First-principles data

Within r2SCAN-L, InAl5P3Sb3 (P3m1) is found to have a cell volume V of 305.3 Å³, a number of atoms in the cell of 12 and a volume per atom of 25.44 Å³.
InSe (Pnnm) was studied in r2SCAN+rVV10, where its cell volume V equals 211.9 Å³, its number of atoms in the cell equals 8 and its volume per atom equals 26.49 Å³.
Within GGA-PBE, Co2CuNi (Cmmm) is found to have a cell volume V (Z = 2) of 89.53 Å³.
NbPdSi (Pnma) was studied in GGA-PBEsol, where its cell volume V (12 atoms) equals 177.8 Å³.